According to r2SCAN, AuGaI4 (I-4, #82) has a cell volume of 476.7 Å³ and a number of formula units Z of 2.

At the PBEsol level, γ-Ni shows a volume of the conventional unit cell of 41.66 Å³ and a number of atoms in the cell of 4.

At the SG4 level, MgYPdAu (F-43m, #216) shows a unit cell volume of 307.6 Å³ and a number of atoms in the cell of 16.

According to r2SCAN+D3(BJ), PdPt (C2/m, #12) has a cell volume V of 118.6 Å³ and a number of formula units Z of 4.

At the r2SCAN level, InTe (Fm-3m, #225) shows a cell volume (Z = 4) of 241.8 Å³ and a volume per atom of 30.23 Å³.

According to r2SCAN+rVV10, MgRh3B (Pm-3m) has a volume of the conventional unit cell (5 atoms) of 66.90 Å³ and a volume per atom of 13.38 Å³.

According to HSE06+D3(BJ), PtNO2F6 (Cmmm) (remark: doubtful: it relaxed to a cell whose proportions differ from the given one's by over 8%) has a unit cell volume (20 atoms) of 277.0 Å³.

According to r2SCAN+rVV10, C14H16N2O6Zn (P-1, #2) has a cell volume V (Z = 1) of 356.9 Å³ and a volume per atom of 9.150 Å³.